DFT-LDA gives WC (F-43m) a volume of the unit cell (8 atoms) of 100.3 Å³.

rigid-ion Morse (force field) gives high quartz (SiO2) a volume of the conventional unit cell of 124.6 Å³ and a number of atoms in the cell of 9.